Formula; Space group; Method; Result
tetragonal ordered Zr2Sn0.5Si0.5; #124; r2SCAN meta-GGA; "energy above hull 63 meV/atom; cohesive energy 5.77 eV/atom; states at Fermi level 0.45 per eV per atom; unenhanced Sommerfeld coefficient 3.15 mJ/(mol K²); density 6.69 g/cm³; formation energy with spin-orbit coupling -0.654 eV/atom"
Y4AlSi4; C2/m; r2SCAN meta-GGA; "energy above hull 6 meV/atom; cohesive energy 5.13 eV/atom; states at Fermi level 0.45 per eV per atom; unenhanced Sommerfeld coefficient 9.45 mJ/(mol K²); density 4.35 g/cm³"
orthorhombic Mg2CoB6; #55; r2SCAN meta-GGA; "energy above hull 0.0 meV/atom; cohesive energy 5.27 eV/atom; states at Fermi level 0.18 per eV per atom; unenhanced Sommerfeld coefficient 3.69 mJ/(mol K²); density 3.66 g/cm³"
Ni6InAs; P4/mmm; r2SCAN meta-GGA; "energy above hull 46 meV/atom; cohesive energy 4.25 eV/atom; states at Fermi level 0.58 per eV per atom; unenhanced Sommerfeld coefficient 10.88 mJ/(mol K²); density 9.49 g/cm³"
cubic RhAl2; #227; r2SCAN meta-GGA; "energy above hull 33 meV/atom; cohesive energy 5.05 eV/atom; states at Fermi level 0.37 per eV per atom; unenhanced Sommerfeld coefficient 2.64 mJ/(mol K²); density 5.84 g/cm³"
tetragonal Nb5VMn4; #123; r2SCAN meta-GGA; "energy above hull 88 meV/atom; cohesive energy 4.95 eV/atom; states at Fermi level 0.46 per eV per atom; unenhanced Sommerfeld coefficient 10.8 mJ/(mol K²); density 8.40 g/cm³"
hexagonal ZnGa15; #187; r2SCAN meta-GGA; "energy above hull 164 meV/atom; cohesive energy 2.59 eV/atom; states at Fermi level 0.38 per eV per atom; unenhanced Sommerfeld coefficient 14.2 mJ/(mol K²); density 6.24 g/cm³"
orthorhombic Y6Sn5; #72; r2SCAN meta-GGA; "energy above hull 25 meV/atom; cohesive energy 4.59 eV/atom; states at Fermi level 0.58 per eV per atom; unenhanced Sommerfeld coefficient 15.0 mJ/(mol K²); density 6.05 g/cm³; formation energy with spin-orbit coupling -0.862 eV/atom"